r²SCAN gives Zn₅Co₆Ge (space group P2/m, No. 10) an electron occupation of the 3d subshell per cobalt atom of 7.9, a normalized first moment of the occupied Co 3d projected density of states about E_F of -2.52 eV, an electron occupation of the 3d subshell per zinc atom of 10, a normalized first moment of the occupied Zn 3d projected density of states about E_F of -7.71 eV, an electron occupation of the 4s subshell per germanium atom of 1.6 and a normalized first moment of the occupied Ge 4s projected density of states about E_F of -10.01 eV.

r²SCAN+U predicts that PuNiAgO₆ (space group P3̄1c, No. 163) has an electron occupation of the 4d subshell per silver atom of 9.2, a normalized first moment of the occupied Ag 4d projected density of states about E_F of -3.65 eV, an electron occupation of the 3d subshell per nickel atom of 8.1, a normalized first moment of the occupied Ni 3d projected density of states about E_F of -3.27 eV, an electron occupation of the 6d subshell per plutonium atom of 1.6 and a normalized first moment of the occupied Pu 6d projected density of states about E_F of -4.43 eV.

r²SCAN+rVV10 predicts that In4SiS4 (space group Cc) has an electron occupation of the 5s subshell per indium atom of 1.5, a band center ε_5s − E_VBM of occupied In states of -3.87 eV, an electron occupation of the 5p subshell per indium atom of 1.3, an electron occupation of the 3p subshell per silicon atom of 2.2, an electron occupation of the 3p subshell per sulfur atom of 4.6 and a band center ε_3p − E_VBM of occupied S states of -3.67 eV.

r²SCAN predicts that NbBiSrO₆ (space group P3̄1c, No. 163) has an electron occupation of the 2p subshell per oxygen atom of 5.0 and a band center ε_2p − E_VBM of occupied O states of -1.57 eV.

r²SCAN predicts that Ac2Hg3O6 (space group C2/m) has an electron occupation of the 5d subshell per mercury atom of 9.6, a band center ε_5d − E_VBM of occupied Hg states of -6.16 eV, an electron occupation of the 6d subshell per actinium atom of 1.1, a band center ε_6d − E_VBM of occupied Ac states of -2.28 eV, an electron occupation of the 5f subshell per actinium atom of 0.5 and a band center ε_5f − E_VBM of occupied Ac states of -1.75 eV.

r²SCAN+U+rVV10 gives Cr₂Mn₄MgO₁₂ (space group C2, No. 5) an electron occupation of the 3d subshell per manganese atom of 4.8, a band center ε_3d − E_VBM of occupied Mn states of -4.60 eV, an electron occupation of the 3d subshell per chromium atom of 4.1, a band center ε_3d − E_VBM of occupied Cr states of -2.27 eV, an electron occupation of the 2p subshell per oxygen atom of 4.9 and a band center ε_2p − E_VBM of occupied O states of -3.69 eV.

r²SCAN+rVV10 gives AlScCl₆ (space group C2, No. 5) an electron occupation of the 3d subshell per scandium atom of 1.5, an electron occupation of the 3p subshell per aluminum atom of 1.5, an electron occupation of the 3p subshell per chlorine atom of 5.4 and a band center ε_3p − E_VBM of occupied Cl states of -1.57 eV.

r²SCAN+rVV10 predicts that Tl3Hg2PaSe6 (space group C2/m) has an electron occupation of the 6s subshell per thallium atom of 1.9, a band center ε_6s − E_VBM of occupied Tl states of -4.44 eV, an electron occupation of the 6p subshell per thallium atom of 1.0, an electron occupation of the 5d subshell per mercury atom of 9.9, a band center ε_5d − E_VBM of occupied Hg states of -6.67 eV and an electron occupation of the 6d subshell per protactinium atom of 2.8.